Li2Ca5MgSc4O11 in R3m by DFT-r2SCAN -> unit-cell volume (hexagonal axes, 69 atoms) 881.8 Å³
hcp Zn by PET-MAD-S 1.6 (machine-learned potential) (remark: doubtful: it relaxed to a cell whose proportions differ from the given one's by over 8%) -> unit-cell volume (2 atoms) 30.33 Å³
AgBiO2 in P4mm by DFT-r2SCAN -> unit-cell volume 61.72 Å³, number of atoms in the cell 4
hexagonal Na3P in P63/mmc by DFT-PBEsol -> unit-cell volume 185.5 Å³, number of formula units Z 2
orthorhombic CdMg$_3$S$_4$ in Amm2 by DFT-PBEsol -> unit-cell volume 386.0 Å³, number of formula units Z 2, volume per atom 24.13 Å³
monoclinic AgAlSSe in Cc by DFT-PBE -> unit-cell volume 375.1 Å³, number of atoms in the cell 16
rock salt ScSe by DFT-r2SCAN -> unit-cell volume (8 atoms) 162.9 Å³
BaNi3Ga2 in P6/mmm by MACE-MPA-0 (machine-learned potential) -> unit-cell volume 102.7 Å³, number of formula units Z 1